Ca on K's site in KSrCoH6 (space group F-43m) was studied in HSE06 hybrid DFT (remark: further charges may be stable), where its E(0/+1) - E_VBM equals 3.98 eV and its E_CBM - E(0/+1) equals 0.40 eV.
N at the O position (N_O) in tetragonal Li4UO5 (space group I4/m) (Wyckoff 2b, (x, y, z) = (0, 0, 0.5)) was studied in HSE06 hybrid DFT, where its E(0/+1) - E_VBM equals 0.89 eV, its E_CBM - E(0/+1) equals 3.14 eV, its E(-1/0) - E_VBM equals 1.62 eV and its E_CBM - E(-1/0) equals 2.42 eV.
A Ga-on-Zn antisite (Ga_Zn) in hexagonal La3ZnGaSe7 (space group P63) was studied in HSE06 hybrid DFT, where its E(0/+1) - E_VBM equals 1.18 eV, its E_CBM - E(0/+1) equals 1.28 eV, its E(-1/0) - E_VBM equals 1.39 eV and its E_CBM - E(-1/0) equals 1.06 eV.
The Li–Y complex (Li_i–Y_Hf) in baddeleyite-type hafnium oxide was studied in PBE0 (remark: some electrons of Y_Hf–Li_i(-2) may be the host's own), where its E(-2/0) - E_VBM equals 6.01 eV.